Simulation summary

KPuSiSe4 (space group P-1) by r²SCAN+rVV10 → unit cell volume 391.7 Å³, number of formula units Z 2
AsGaInP (space group Pmn21, no. 31) by GGA-PBEsol → unit cell volume 191.5 Å³, number of formula units Z 2, volume per atom 23.94 Å³
In3P2As (space group P3m1) by rSCAN → unit cell volume (6 atoms) 159.2 Å³
FeO8Si2Sr3 (space group Pmc21, no. 26) by r²SCAN+U → unit cell volume 398.4 Å³, number of atoms in the cell 28, volume per atom 14.23 Å³
Ta6Pt7 (space group R-3m) by EAM (force field) → unit cell volume (hexagonal axes) 665.5 Å³, number of formula units Z 3
C2S (space group C2/c, no. 15) by r²SCAN → unit cell volume 377.6 Å³, number of formula units Z 4
Al2Ga2CO4 (space group Cc) by MACE-MPA-0 (machine-learned potential) → unit cell volume (36 atoms) 476.3 Å³, volume per atom 13.23 Å³
Ge3ZrO8 (space group P-42m) by r²SCAN → unit cell volume (12 atoms) 122.3 Å³
chrysoberyl (beryllium aluminum oxide) by r²SCAN → unit cell volume (28 atoms) 227.4 Å³
O4TaW (space group P-421m, no. 113) by LDA → unit cell volume (Z = 2) 134.6 Å³
As4CdMgSi2 (space group Fmm2, no. 42) by GGA-PBEsol → unit cell volume 753.3 Å³, number of atoms in the cell 32
Ba2O6SrW (space group R-3, no. 148) by GGA-PBEsol → unit cell volume (hexagonal axes, 30 atoms) 468.1 Å³